First-principles data

When the (110) surface of zinc-blende InSb (F-43m) (11.4 Å film) is calculated with DFT-r2SCAN, the surface ionisation energy is 4.72 eV. Experiment gives it a surface ionisation energy of 4.77 eV (single crystal, (110) face, 300 K, p-type, 5e14 cm-3, photoelectric emission).

When a sheet of Ga2TeSe (#160) (1-layer-thick film) is calculated with optB86b-vdW (remark: doubtful), the surface ionisation energy is 5.21 eV.

We ran r2SCAN+D3(BJ) on a sheet of InGa3Se4 (#8) (2L) (remark: doubtful) and found that its surface ionisation energy is 5.87 eV.

We ran HSE06@PBE on a sheet of CaCdBr4 (P2/m) (2 layers) and found that its surface ionisation energy is 8.15 eV.

We ran PBEsol+D3(BJ) on the (11-20) surface plane of In2GaAl2As5 (#160) (4.1 Å thick film) and found that its surface ionisation energy is 5.29 eV.

When a sheet of In2TeSe (#31) (1-layer-thick film) is calculated with r2SCAN+D3(BJ), the surface ionisation energy is 5.89 eV.

We ran DFT-PBE on the (100) surface plane of SnGeO4 (#119) (5.9 Å thick film) and found that its surface ionisation energy is 6.43 eV.

When the (11-20) surface plane of In3PAs2 (#156) (8.5 Å thick film) is calculated with DFT-PBE, the surface ionisation energy is 4.99 eV.

When the (11-20) surface of MgSiN2 (P3m1) (6.2 Å film) is calculated with DFT-PBE, the surface ionisation energy is 5.06 eV.

When the (11-20) surface plane of BaCd2P2 (#164) (4.5 Å thick film) is calculated with DFT-PBEsol, the surface ionisation energy is 4.01 eV.

We ran DFT (LDA) on the (11-20) surface plane of Cd2SSe (#166) (7.9 Å thick film) and found that its surface ionisation energy is 5.46 eV.

When the (100) surface plane of BaAl2ThN4 (#4) is calculated with r2SCAN+rVV10, the surface ionisation energy is 2.16 eV.

We ran DFT-PBEsol on the (110) surface plane of GaNbO4 (#12) (7.2 Å thick film) and found that its surface ionisation energy is 7.36 eV.

We ran HSE06@PBE on a sheet of InS (P63/mmc) (3 layers) and found that its surface ionisation energy is 6.43 eV.

When a neutral missing Ga atom (site 3 of 3) in a sheet of GaTe (calculated in a cell of 36 atoms) is calculated with HSE03 (remark: doubtful), the ionisation energy is 5.36 eV.

We ran DFT-r2SCAN on a sheet of InTeI and found that its ionisation energy is 6.45 eV.